DFT results

Compound	Case	Method	Remark	Formation energy in charge state -2 [eV]
amorphous GeO2	Ti on Ge's site, mean over sites, Fermi level at the valence band's top, against ω-Ti and Ge	r2SCAN meta-GGA	the same calculation in HSE06 failed its lab check; a learned potential made the glass; only 3 of 6 sites gave a value	3.75